Compound & Space group & System & Method & Remark & Result & lab value \\
\hline
Al$_3$O$_3$N & R$\bar{3}$m & electrons in the conduction band & HSE06 with spin–orbit coupling & - & Seebeck coefficient at 600 K and a carrier concentration of 1e+18 cm⁻³ -458 μV/K; Seebeck coefficient at 600 K and a carrier concentration of 1e+19 cm⁻³ -264 μV/K; Seebeck coefficient at 600 K and a carrier concentration of 1e+20 cm⁻³ -100 μV/K & - \\
Ta12CoRh3 & Fm-3 & - & PET-OMat-S (machine-learned potential) & - & enthalpy of formation -0.26 eV per atom & - \\
BaSr4Au2O8 & I4/mmm & La on Sr's site, in the growth that favours it most & r2SCAN with HSE06 band edges & further charges may be stable & formation energy ΔE$_f$ with the Fermi level at the center of the bandgap 0.40 eV & - \\
RbLiVCl$_6$ & P312 & - & r2SCAN+U+rVV10 & - & m$_h$* (ab plane) 9.5 m_e; c-axis hole mass m$_h$,c 5.3 m_e & - \\
CoNi$_2$ & P$\bar{3}$m1 & (0001) facet, slab: large & r²SCAN & - & energy of adsorption of H$_2$O (r²SCAN meta-GGA) -0.37 eV; energy of adsorption of NH$_3$ (r²SCAN meta-GGA) -0.70 eV; r²SCAN relative adsorption energy ΔΔE_ads(H$_2$O − NH$_3$) 0.33 eV & - \\
rutile tin dioxide & P4$_2$/mnm & uniaxially strained by -3% along [001], zero transverse strain & HSE06 & - & calculated minimum direct energy gap 3.350 eV; total energy per atom referenced to zero strain 16.81 meV per atom; applied uniaxial stress (σ > 0 for tension) -14.82 GPa & unstrained SnO2 (P42/mnm): band gap = 3.5 eV (approximate) \\
Ba$_2$Ca$_2$BiSbS & I4mm & - & HSE06 with spin–orbit coupling & - & undoped electrical conductivity over relaxation time at 300 K 2.9e-05 ×10¹⁸ per Ω m s; undoped electrical conductivity over relaxation time at 600 K 0.017 ×10¹⁸ per Ω m s; undoped electrical conductivity over relaxation time at 900 K 0.17 ×10¹⁸ per Ω m s & - \\
Pd$_2$ZnSi$_2$ & C2/m & - & r²SCAN & - & average volume per atom 16.0 A^3/atom & - \\
Hf$_5$Fe$_4$Pt & P4/mmm & - & r²SCAN & - & magnetization M 0.00 μB/atom & - \\
NaBeAs & P63/mmc & - & r²SCAN & - & √⟨u²⟩ per Cartesian component for Na at 298 K 0.131 angstrom; √⟨u²⟩ per Cartesian component for Be at 298 K 0.098 angstrom; √⟨u²⟩ per Cartesian component for As at 298 K 0.093 angstrom & - \\
non-crystalline aluminum tantalum oxide (Ta/(Al+Ta) = 0.07) & - & - & r2SCAN with HSE06's shift & a learned potential made the glass & calculated E$_{Tauc}$ 5.394 eV; refractive index at a wavelength of 633 nm 1.711 & - \\
CrMn$_2$GeN & P$\bar{4}$m2 & - & r²SCAN & - & maximum ρλ over the transport axes 44.4 ×10⁻¹⁶ Ω m² & - \\